When Mo$_{4}$SSe$_{7}$ [No. 8] is calculated with vdW-DF, the conventional cell volume is 552.2 Å³ and the number of atoms in the cell is 24. When BiSbS3 [C2/m] is calculated with r²SCAN+D3(BJ), the conventional cell volume (Z = 4) is 516.6 Å³ and the volume per atom is 25.83 Å³. When Sr$_{2}$CoO$_{3}$F [No. 65] is calculated with r2SCAN, the conventional cell volume is 376.0 Å³, the number of formula units Z is 4 and the volume per atom is 13.43 Å³. We ran r²SCAN+U on NiMoO(PO4) [C2/c] and found that its conventional cell volume is 371.2 Å³, its number of atoms in the cell is 32 and its volume per atom is 11.60 Å³. We ran SevenNet-l3i5 (machine-learned potential) on Zr$_{4}$Rh$_{3}$Co [No. 6] and found that its conventional cell volume is 144.8 Å³ and its number of formula units Z is 1. When SbGaS2Te [Imm2] is calculated with r2SCAN, the conventional cell volume is 620.3 Å³ and the number of atoms in the cell is 20. We ran PET-MAD-S 1.6 (machine-learned potential) on BaSrPb$_{2}$Se$_{4}$ [No. 10] and found that its conventional cell volume is 253.0 Å³, its number of formula units Z is 1 and its volume per atom is 31.62 Å³. When BeHgCdSe$_{3}$ [No. 44] is calculated with PBEsol, the conventional cell volume is 289.2 Å³, the number of atoms in the cell is 12 and the volume per atom is 24.10 Å³.